{"formula": "BiFeY4", "sg": "C2/c", "xc": "r²SCAN", "unit cell volume [Å³]": 679.2, "number of formula units Z": 4, "volume per atom [Å³]": 28.30}